α-Al2O3 (R-3c), F on O's site next to Hf on Al's site | HSE06 (remark: some electrons of F_O–Hf_Al(-4) may be the host's own; some electrons of Hf_Al(-2) may be the host's own) | E_bind (> 0 is attractive) for EF at the CBM 2.85 eV
m-zirconium oxide, defect pair of F incorporated on the O sublattice and La incorporated on the Zr sublattice (F_{O}–La_{Zr}) | PBE0 | E_bind (> 0 is attractive) for F_{O}[+] + La_{Zr}[0] → (F_{O}-La_{Zr})[+] 0.26 eV | E_bind (> 0 is attractive) for F_{O}[+] + La_{Zr}[−] → (F_{O}-La_{Zr})[0] 0.47 eV
zinc-blende indium(III) phosphide (F-43m, cubic), defect pair of S incorporated on the P sublattice and a P vacancy (S_{P}–V_{P}) | r²SCAN (remark: the host may rearrange around S_P–v_P(0)) | E_bind (> 0 is attractive) for S_{P}[+] + V_{P}[−] → (S_{P}-V_{P})[0] 0.37 eV
wurtzite gallium(III) nitride (P6₃mc, hexagonal), defect pair of P incorporated on the N sublattice and a native N interstitial (P_{N}–Nᵢ) | HSE06 (remark: P_N–N_i(+5) has rearranged away from the named sites; P_N–N_i(+5) may not be converged; the host may rearrange around P_N–N_i(+5)) | E_bind (> 0 is attractive) for P_{N}[+] + Nᵢ[3+] + h⁺ → (P_{N}-Nᵢ)[5+] 3.31 eV
2H-molybdenum(IV) sulfide, defect pair of P incorporated on the S sublattice and W incorporated on the Mo sublattice (P_{S}–W_{Mo}) | HSE06 | E_bind (> 0 is attractive) for P_{S}[−] + W_{Mo}[0] → (P_{S}-W_{Mo})[−] -0.04 eV
diamond cubic elemental silicon (Fd-3m, cubic), defect pair of Al at a substitutional site and H in an interstitial position (Al_{Si}–Hᵢ) | HSE06 | E_bind (> 0 is attractive) for EF at the VBM 1.04 eV | E_bind (> 0 is attractive) for EF at midgap 1.04 eV | E_bind (> 0 is attractive) for EF at the CBM 0.34 eV | E_bind (> 0 is attractive) for neutral defects 1.98 eV
4H-carborundum, defect pair of P incorporated on the Si sublattice and a Si vacancy (P_{Si}–V_{Si}) | HSE06 (remark: P_Si–v_Si can rearrange into a lower defect; v_Si(-4) may not be converged; v_Si can rearrange into a lower defect) | E_bind (> 0 is attractive) for P_{Si}[+] + V_{Si}[4−] → (P_{Si}-V_{Si})[3−] 2.01 eV
hafnium zirconate (Pc, monoclinic), defect pair of an O vacancy and H in an interstitial position (V_{O}–Hᵢ), ordered alloy | HSE06 | E_bind (> 0 is attractive) for Fermi level at the host's own trapped hole's level -0.13 eV | E_bind (> 0 is attractive) for EF at the CBM 0.57 eV
quartz (silicon dioxide) (P3₂21, trigonal), defect pair of C incorporated on the O sublattice and Zr incorporated on the Si sublattice (C_{O}–Zr_{Si}) | HSE06 (remark: C_O–Zr_Si(+4) has rearranged away from the named sites; C_O–Zr_Si(+4) may not be converged; the host may rearrange around C_O–Zr_Si(+4); a lower state of C_O–Zr_Si(+4) may be missing) | E_bind (> 0 is attractive) for C_{O}[2+] + Zr_{Si}[0] + 2 h⁺ → (C_{O}-Zr_{Si})[4+] 2.63 eV
β-gallia (C2/m, monoclinic), defect pair of Sn incorporated on the Ga sublattice and Zr incorporated on the Ga sublattice (Sn_{Ga}–Zr_{Ga}) | PBE0 | E_bind (> 0 is attractive) for Sn_{Ga}[+] + Zr_{Ga}[+] → (Sn_{Ga}-Zr_{Ga})[2+] -0.41 eV
wurtzite aluminium nitride, defect pair of B incorporated on the Al sublattice and Ca incorporated on the Al sublattice (B_{Al}–Ca_{Al}) | HSE06 | E_bind (> 0 is attractive) for B_{Al}[+] + Ca_{Al}[0] → (B_{Al}-Ca_{Al})[+] 0.85 eV | E_bind (> 0 is attractive) for B_{Al}[0] + Ca_{Al}[0] → (B_{Al}-Ca_{Al})[0] 0.90 eV | E_bind (> 0 is attractive) for B_{Al}[0] + Ca_{Al}[−] → (B_{Al}-Ca_{Al})[−] 0.37 eV
h-boron nitride, boron–nitrogen divacancy (V_{B}–V_{N}) | r²SCAN (remark: v_B can rearrange into a lower defect) | E_bind (> 0 is attractive) for V_{B}[−] + V_{N}[+] → (V_{B}-V_{N})[0] 4.36 eV | E_bind (> 0 is attractive) for V_{B}[−] + V_{N}[0] → (V_{B}-V_{N})[−] 5.68 eV